DFT results

Mg3VRh4 (R-3m, no. 166)
functional: r2SCAN
unit cell volume (hexagonal axes, Z = 3): 343.2 Å³
volume per atom: 14.30 Å³

Ni3Bi (Fmmm)
functional: HSE06
remark: doubtful: it relaxed to a cell whose proportions differ from the given one's by over 8%
cell volume V (16 atoms): 214.6 Å³